First-principles data

| Compound | Space group | Method | Elastic constant (C11) [GPa] | Elastic constant (C12) [GPa] | Elastic constant (C13) [GPa] | Elastic constant (C22) [GPa] | Elastic constant (C23) [GPa] | Elastic constant (C33) [GPa] |
|---|---|---|---|---|---|---|---|---|
| MgMn5Ti(PO4)6 | P1, #1 | r2SCAN+U | 190 | 70.7 | 88.5 | 132 | 66.9 | 153 |